First-principles data

Al3NiPt2 (I-42d) by PBEsol+DMFT => max. long-lived d moment (PM state) 0.172 μ_B, largest instantaneous d-shell moment m_inst 1.030 μ_B, quasiparticle mass enhancement 1/Z 1.343
AlFe8Ta2Ti (P3m1) by r²SCAN => magnetic moment per atom 1.26 μB per atom